{"formula": "K2AgF3", "sg": "Immm, orthorhombic", "xc": "r2SCAN shifted to the HSE06 gap", "static refractive index n(0)": 1.52, "optical dielectric constant": 2.30, "refractive index at a wavelength of 589 nm": 1.53, "static electronic birefringence": 0.015, "optical anisotropy Δn (589 nm)": 0.018, "Abbe number": 59}